At the r²SCAN+rVV10 level, monoclinic C14H10BrNO2 [Cc, no. 9] shows a stiffness coefficient c11 of 20.5 GPa, a stiffness coefficient c12 of 9.2 GPa, a stiffness coefficient c13 of 10.2 GPa, a stiffness coefficient c22 of 15.6 GPa, a stiffness coefficient c23 of 8.8 GPa and a stiffness coefficient c33 of 17.2 GPa.